According to r2SCAN+rVV10, monoclinic C$_3$H$_5$NO$_3$ (space group P2$_1$/c, #14) has a rate of change of the band gap with pressure of -103 meV/GPa, a calculated slope of E$_g$ versus the natural logarithm of volume of 1.77 eV, a calculated change in the smallest direct energy gap per unit volumetric strain of 1.78 eV and a bulk modulus under hydrostatic loading of 17.2 GPa.
According to r2SCAN+rVV10, rhombohedral Ca1 N2 Sn2 (space group R$\bar{3}$m, #166) has a rate of change of the band gap with pressure of -143 meV/GPa, a calculated slope of E$_g$ versus the natural logarithm of volume of 4.78 eV, a calculated change in the smallest direct energy gap per unit volumetric strain of 3.60 eV and a bulk modulus under hydrostatic loading of 33.4 GPa.
At the r2SCAN meta-GGA level, LaCuW2O8 (space group P-1) shows a rate of change of the band gap with pressure of 3.0 meV/GPa, a calculated slope of E$_g$ versus the natural logarithm of volume of -0.25 eV, a calculated change in the smallest direct energy gap per unit volumetric strain of -0.72 eV and a bulk modulus under hydrostatic loading of 84.8 GPa.
At the r2SCAN+rVV10 level, triclinic C$_{20}$H$_{26}$O$_{16}$Zn$_2$ (space group P$\bar{1}$, #2) shows a rate of change of the band gap with pressure of -76.3 meV/GPa, a calculated slope of E$_g$ versus the natural logarithm of volume of 1.66 eV, a calculated change in the smallest direct energy gap per unit volumetric strain of 1.44 eV and a bulk modulus under hydrostatic loading of 21.8 GPa.
According to r2SCAN+U, tetragonal Mn1 O6 Sn2 (space group P4$_2$/mnm, #136) has a rate of change of the band gap with pressure of 39.9 meV/GPa, a calculated slope of E$_g$ versus the natural logarithm of volume of -8.51 eV, a calculated change in the smallest direct energy gap per unit volumetric strain of -8.53 eV, a logarithmic volume derivative of the magnetic moment of 0.57 and a bulk modulus under hydrostatic loading of 213 GPa.
According to r2SCAN+rVV10, monoclinic As1 Rb3 S11 Ta2 (space group Cc, #9) has a rate of change of the band gap with pressure of -29.0 meV/GPa, a calculated slope of E$_g$ versus the natural logarithm of volume of 0.56 eV, a calculated change in the smallest direct energy gap per unit volumetric strain of 0.53 eV and a bulk modulus under hydrostatic loading of 19.4 GPa.
According to r2SCAN meta-GGA, rock-salt calcium monosulfide has a rate of change of the band gap with pressure of -37.1 meV/GPa, a calculated slope of E$_g$ versus the natural logarithm of volume of 2.28 eV, a calculated change in the smallest direct energy gap per unit volumetric strain of 1.56 eV and a bulk modulus under hydrostatic loading of 61.4 GPa. Experimentally, it has a bulk modulus of 64 GPa.
At the r2SCAN meta-GGA level, hexagonal Ba3 Mo1 O9 Rh2 (space group P6$_3$/mmc, #194) shows a rate of change of the band gap with pressure of 3.3 meV/GPa, a calculated slope of E$_g$ versus the natural logarithm of volume of -0.48 eV, a calculated change in the smallest direct energy gap per unit volumetric strain of -0.48 eV and a bulk modulus under hydrostatic loading of 144 GPa.
According to r2SCAN meta-GGA, orthorhombic Ag2 Al1 F5 (space group Cmcm, #63) has a rate of change of the band gap with pressure of 10.2 meV/GPa, a calculated slope of E$_g$ versus the natural logarithm of volume of -0.62 eV, a calculated change in the smallest direct energy gap per unit volumetric strain of -0.40 eV and a bulk modulus under hydrostatic loading of 61.1 GPa.
According to r2SCAN meta-GGA, orthorhombic LaYO$_3$ (lanthanum yttriate) (space group Imma, #74) has a rate of change of the band gap with pressure of 34.2 meV/GPa, a calculated slope of E$_g$ versus the natural logarithm of volume of -4.52 eV, a calculated change in the smallest direct energy gap per unit volumetric strain of -4.52 eV and a bulk modulus under hydrostatic loading of 132 GPa.
At the r2SCAN meta-GGA level, monoclinic Ag2 Ca2 Ir1 O6 (space group C2/m, #12) shows a rate of change of the band gap with pressure of 0.1 meV/GPa, a calculated slope of E$_g$ versus the natural logarithm of volume of 0.00 eV, a calculated change in the smallest direct energy gap per unit volumetric strain of 0.00 eV, a logarithmic volume derivative of the magnetic moment of 0.09 and a bulk modulus under hydrostatic loading of 57.1 GPa.
At the r2SCAN+rVV10 level, monoclinic B1 S4 Sb1 Sn1 (space group P2$_1$, #4) shows a rate of change of the band gap with pressure of -176 meV/GPa, a calculated slope of E$_g$ versus the natural logarithm of volume of 3.35 eV, a calculated change in the smallest direct energy gap per unit volumetric strain of 3.02 eV and a bulk modulus under hydrostatic loading of 19.0 GPa.
According to r2SCAN+rVV10, monoclinic Br7 Ga1 Zr1 (space group Pc, #7) has a rate of change of the band gap with pressure of -113 meV/GPa, a calculated slope of E$_g$ versus the natural logarithm of volume of 1.03 eV, a calculated change in the smallest direct energy gap per unit volumetric strain of 1.03 eV and a bulk modulus under hydrostatic loading of 9.1 GPa.
At the r2SCAN+U level, monoclinic Ni1 O8 P2 Pb2 (space group P2$_1$/c, #14) shows a rate of change of the band gap with pressure of 16.0 meV/GPa, a calculated slope of E$_g$ versus the natural logarithm of volume of -1.11 eV, a calculated change in the smallest direct energy gap per unit volumetric strain of -1.11 eV, a logarithmic volume derivative of the magnetic moment of -0.01 and a bulk modulus under hydrostatic loading of 69.1 GPa.
At the r2SCAN meta-GGA level, CaTi2O5 (space group Pmmn) shows a rate of change of the band gap with pressure of 4.0 meV/GPa, a calculated slope of E$_g$ versus the natural logarithm of volume of -0.24 eV, a calculated change in the smallest direct energy gap per unit volumetric strain of -0.24 eV and a bulk modulus under hydrostatic loading of 58.5 GPa.
According to r2SCAN+rVV10, C7H3CdNO4 (space group No. 14) has a rate of change of the band gap with pressure of -86.5 meV/GPa, a calculated slope of E$_g$ versus the natural logarithm of volume of 1.90 eV, a calculated change in the smallest direct energy gap per unit volumetric strain of 1.61 eV and a bulk modulus under hydrostatic loading of 22.0 GPa.